Calculated properties

Sc8CTe3Se3 in R-3m, No. 166 | r²SCAN | elastic stiffness C11 119 GPa | elastic stiffness C12 33.9 GPa | elastic stiffness C13 39.2 GPa | elastic stiffness C33 115 GPa | elastic stiffness C44 47.9 GPa | elastic stiffness C14 -13.5 GPa
Ir12Sc2Si7 in P-6, No. 174 | r²SCAN | plasma frequency 1.98 eV | square root of the mean-square Fermi velocity 2.84 ×10⁵ m/s | bulk resistivity × electron mean free path 38.2 ×10⁻¹⁶ Ω m² | minimum unscreened plasma frequency 1.40 eV | maximum Drude plasma frequency 2.79 eV | ρλ along the most favorable axis 20.5 ×10⁻¹⁶ Ω m²